Simulation summary

Within perturbation theory (r2SCAN), TiFeIrAl (space group F-43m) (temperature: 300, bands: hse06, carriers: electrons, doping: 19) is found to have an ε∞ used in AMSET of 28.5. MgZnS2 (space group Pna21) (at 600 K) was studied in r2SCAN meta-GGA, where its ω at 50% κph accumulation equals 46 cm-1 and its ω at 90% κph accumulation equals 121 cm-1. Within r2SCAN meta-GGA, Y2MgPdO6 (space group R-3) is found to have an electron effective mass in the ab plane of 5.0 m0 and an effective mass of electrons along the crystallographic c axis of 1.9 m0. Within r2SCAN+rVV10, the Y5BiTe5(101) surface (space group C2/m) (terminated by Y5BiTe5 over Y5BiTe5) is found to have a mean in-plane tensile surface stress of 1.0 N/m. Within TASK, the HfZrMoIr(110) surface (space group F-43m) (6.9 Å thick film) is found to have a DOS near EF (about ±0.2 eV) of 1.012 states/eV per atom. Ca6PtAg5 (space group Cmmm) was studied in r2SCAN meta-GGA, where its Ca 3d PDOS at EF (states/eV/Ca atom) equals 0.79, its Pt 5d PDOS at EF (states/eV/Pt atom) equals 0.12 and its Ag 4d PDOS at EF (states/eV/Ag atom) equals 0.029. Zr4Pd4Sn3Sb (space group P-43m) was studied in r2SCAN meta-GGA, where its mean atomic volume equals 21.5 Å³/atom. Pd2Cu3 (space group C2/m) was studied in r2SCAN meta-GGA, where its unscreened plasma energy of the conduction electrons equals 5.89 eV, its lowest of the three principal unscreened plasma energies equals 5.50 eV, its quasi-static Q_LSPR (−ε1/ε2) at 633 nm equals 0.54, its solar absorptance of an opaque sample equals 34 %, its visible light transmittance of a 10 nm film equals 28 % and its width of the hyperbolic region equals 0.00 eV. Within HSE06 hybrid DFT, Ca2GaPN4 (space group I-4) is found to have a mean atomic volume of 12.4 Å³/atom. Within r2SCAN+rVV10, TiTe2 (space group P6_3mc) is found to have an interband ε2 averaged over 800–2500 nm of 20. Mn2FeSi (space group P4/mmm) (with the lattice vectors of Mn2FeZn) was studied in DFT (PBEsol), where its lowest optical-branch frequency at the BZ center (negative for an imaginary mode) equals 129.7 cm-1. MgAu7 (space group Fm-3m) was studied in r2SCAN meta-GGA, where its C_abs/V of a small sphere in water (400–700 nm) equals 30 μm²/μm³ and its C_abs/V of a small sphere in water (700–1350 nm) equals 1.2 μm²/μm³. Within HSE06+D3(BJ), Ti3PtSe8 (space group P-3m1) is found to have a lowest optical-branch frequency at the BZ center (negative for an imaginary mode) of 26.07 cm-1. Within r2SCAN meta-GGA, TaIr2Ge2 (space group Pnnm) is found to have a bare plasma frequency ωpl of 1.87 eV, a vF,rms of 2.11 ×10⁵ m/s, a bulk resistivity × electron mean free path of 38.1 ×10⁻¹⁶ Ω m², a minimum unscreened plasma frequency of 0.73 eV, a largest principal plasma frequency of 2.95 eV and a product of bulk resistivity and mean free path (ρ0λ) along the optimal axis of 18.4 ×10⁻¹⁶ Ω m². BaAu2P4 (space group Fddd) (at 600 K) was studied in r2SCAN meta-GGA, where its percentage ratio of third-order to harmonic forces under classical thermal sampling equals 26, its percentage of the inverse lifetime of heat-carrying phonons due to four-phonon collisions equals 20 and its coherence contribution to lattice thermal conductivity in percent equals 16. Within r2SCAN meta-GGA, Ca2Ir3AlSi4 (space group P-4m2) is found to have a magnitude of CQ(Al) of 1.47 MHz and a highest zero-field quadrupole resonance frequency of the Al nuclei of 0.442 MHz.